First-principles data

We ran r2SCAN+U+rVV10 shifted to the HSE06 gap on HfVI6 (P-31m) and found that its ordinary refractive index at 589 nm is 2.36 and its refractive index n in the crystallographic c direction at λ = 589 nm is 2.77. We ran r2SCAN+rVV10 shifted to the HSE06 gap on La3InSe6 (Cmc2_1) and found that its refractive index n along [100] at λ = 589 nm is 2.80, its refractive index along the b axis at 589 nm is 2.75 and its refractive index n in the crystallographic c direction at λ = 589 nm is 2.86. When NaIn2F7 (Cmmm) is calculated with r2SCAN shifted to the HSE06 gap, the refractive index n along [100] at λ = 589 nm is 1.45, the refractive index along the b axis at 589 nm is 1.45 and the refractive index n in the crystallographic c direction at λ = 589 nm is 1.44. When Li2Mo3S4 (P1) is calculated with r2SCAN shifted to the HSE06 gap, the index of refraction at 589 nm along a principal axis tilted 55° from a is 3.82, the index of refraction at 589 nm along a principal axis tilted 41° from a is 3.95 and the real part of the refractive index at 589 nm with the electric field 25° off the b axis is 3.96. When C12H14O6 (C222_1) is calculated with r2SCAN+rVV10 shifted to the HSE06 gap, the refractive index n along [100] at λ = 589 nm is 1.70, the refractive index along the b axis at 589 nm is 1.74 and the refractive index n in the crystallographic c direction at λ = 589 nm is 1.67. We ran r2SCAN+rVV10 shifted to the HSE06 gap on C5H8BF3N2 (P2_1/m) and found that its refractive index along the b axis at 589 nm is 1.47, its refractive index (589 nm, 29° from c) is 1.65 and its index of refraction at 589 nm along a principal axis tilted 44° from a is 1.68. When In2PoS4 (I4/m) is calculated with r2SCAN+rVV10 shifted to the HSE06 gap, the ordinary refractive index at 589 nm is 3.07 and the refractive index n in the crystallographic c direction at λ = 589 nm is 2.58. When Ba2ZnAsN (P2_1/m) is calculated with r2SCAN+rVV10 shifted to the HSE06 gap, the refractive index (589 nm, 3° from c) is 3.29, the refractive index at 589 nm nearly normal to the bc plane is 3.74 and the refractive index along the b axis at 589 nm is 4.16. When FrGa(SeO4)2 (C2/m) is calculated with r2SCAN shifted to the HSE06 gap, the refractive index n along [100] at λ = 589 nm is 1.70, the refractive index along the b axis at 589 nm is 1.70 and the refractive index along c* at a wavelength of 589 nm is 1.73. When LaBiV2O8 (I-4m2) is calculated with r2SCAN shifted to the HSE06 gap, the ordinary refractive index at 589 nm is 2.13 and the refractive index n in the crystallographic c direction at λ = 589 nm is 2.35. We ran r2SCAN+rVV10 shifted to the HSE06 gap on Tl3SeF (P21/m) and found that its refractive index along the b axis at 589 nm is 3.35, its refractive index at 589 nm nearly normal to the ab plane is 3.57 and its index of refraction at 589 nm along a principal axis tilted 7° from a is 4.10. We ran r2SCAN+rVV10 shifted to the HSE06 gap on La6FeBr10 (P4_1) and found that its ordinary refractive index at 589 nm is 2.70 and its refractive index n in the crystallographic c direction at λ = 589 nm is 2.88. When C8H11N3O4 (P2_1) is calculated with r2SCAN+rVV10 shifted to the HSE06 gap, the index of refraction at 589 nm along a principal axis tilted 25° from a is 1.72, the refractive index along the b axis at 589 nm is 1.81 and the refractive index (589 nm, 12° from c) is 1.89. We ran r2SCAN shifted to the HSE06 gap on K(IF5)2(HF2) (I4/mcm) and found that its ordinary refractive index at 589 nm is 1.52 and its refractive index n in the crystallographic c direction at λ = 589 nm is 1.58. We ran r2SCAN+rVV10 shifted to the HSE06 gap on C9H15CoNO7P2 (Cc) and found that its index of refraction at 589 nm along a principal axis tilted 44° from a is 1.55, its refractive index along the b axis at 589 nm is 1.66 and its refractive index (589 nm, 21° from c) is 1.66. When CsScNpS5 (Cmcm) is calculated with r2SCAN+rVV10 shifted to the HSE06 gap, the refractive index n along [100] at λ = 589 nm is 2.69, the refractive index along the b axis at 589 nm is 2.48 and the refractive index n in the crystallographic c direction at λ = 589 nm is 2.88. We ran r2SCAN+U shifted to the HSE06 gap on CoCrV4O12 (P1) and found that its index of refraction at 589 nm along a principal axis tilted 30° from a is 2.21, its real part of the refractive index at 589 nm with the electric field 22° off the b axis is 2.33 and its refractive index (589 nm, 17° from c) is 2.58. We ran r2SCAN shifted to the HSE06 gap on KP2TeO8 (P-3) and found that its ordinary refractive index at 589 nm is 1.84 and its refractive index n in the crystallographic c direction at λ = 589 nm is 2.04. We ran r2SCAN shifted to the HSE06 gap on Li3CrNp2Se6 (C2/m) and found that its refractive index along the b axis at 589 nm is 1.83, its refractive index at 589 nm nearly normal to the bc plane is 2.53 and its refractive index (589 nm, 6° from c) is 2.49. We ran r2SCAN+rVV10 shifted to the HSE06 gap on CsLiTeBr6 (P312) and found that its ordinary refractive index at 589 nm is 2.25 and its refractive index n in the crystallographic c direction at λ = 589 nm is 2.19. We ran r2SCAN+rVV10 shifted to the HSE06 gap on TlICl (I4/mmm) and found that its ordinary refractive index at 589 nm is 2.07 and its refractive index n in the crystallographic c direction at λ = 589 nm is 3.13. When ZnCrVO4 (Imma) is calculated with r2SCAN+U shifted to the HSE06 gap, the refractive index n along [100] at λ = 589 nm is 2.14, the refractive index along the b axis at 589 nm is 2.33 and the refractive index n in the crystallographic c direction at λ = 589 nm is 2.11. We ran r2SCAN+U shifted to the HSE06 gap on CaCrTi(PO4)3 (R3c) and found that its ordinary refractive index at 589 nm is 1.78 and its refractive index n in the crystallographic c direction at λ = 589 nm is 1.82. We ran r2SCAN+U shifted to the HSE06 gap on La2NiGaO6 (P2_1/c) and found that its index of refraction at 589 nm along a principal axis tilted 59° from a is 2.87, its refractive index along the b axis at 589 nm is 2.91 and its refractive index (589 nm, 25° from c) is 3.29. We ran r2SCAN+U shifted to the HSE06 gap on monazite LaCrO4 and found that its refractive index along the b axis at 589 nm is 2.18, its refractive index at 589 nm nearly normal to the ab plane is 2.24 and its index of refraction at 589 nm along a principal axis tilted 6° from a is 2.36. When Rb2TiSb2 (Ibam) is calculated with r2SCAN+rVV10 shifted to the HSE06 gap, the refractive index n along [100] at λ = 589 nm is 2.61, the refractive index along the b axis at 589 nm is 2.52 and the refractive index n in the crystallographic c direction at λ = 589 nm is 4.21. We ran r2SCAN shifted to the HSE06 gap on LiDyO2 (P2_1/c) and found that its refractive index along the b axis at 589 nm is 1.84, its index of refraction at 589 nm along a principal axis tilted 44° from a is 1.84 and its refractive index (589 nm, 14° from c) is 1.87. We ran r2SCAN+rVV10 shifted to the HSE06 gap on C16H16BrF3O2 (P2_1) and found that its index of refraction at 589 nm along a principal axis tilted 40° from a is 1.61, its refractive index along the b axis at 589 nm is 1.71 and its refractive index (589 nm, 50° from c) is 1.94. When SbNS2Cl6 (Immm) is calculated with r2SCAN+rVV10 shifted to the HSE06 gap, the refractive index n along [100] at λ = 589 nm is 1.96, the refractive index along the b axis at 589 nm is 2.87 and the refractive index n in the crystallographic c direction at λ = 589 nm is 1.89. When Y3AlVS7 (P63) is calculated with r2SCAN shifted to the HSE06 gap, the ordinary refractive index at 589 nm is 2.61 and the refractive index n in the crystallographic c direction at λ = 589 nm is 2.66. When NiSnO3 (R3c) is calculated with r2SCAN+U shifted to the HSE06 gap, the ordinary refractive index at 589 nm is 2.10 and the refractive index n in the crystallographic c direction at λ = 589 nm is 2.07. We ran r2SCAN shifted to the HSE06 gap on RaLaF5 (C2/c) and found that its index of refraction at 589 nm along a principal axis tilted 36° from a is 1.56, its refractive index (589 nm, 38° from c) is 1.57 and its refractive index along the b axis at 589 nm is 1.58.